Simulation summary

Task: estimate the GGA-PBE result for trigonal Ga2PAs (space group P3m1, no. 156).
Answer: cell volume V 88.94 Å³ and number of atoms in the cell 4

Task: estimate the r²SCAN result for orthorhombic Sr3AsN (space group Pnma, no. 62).
Answer: cell volume V 527.2 Å³ and number of formula units Z 4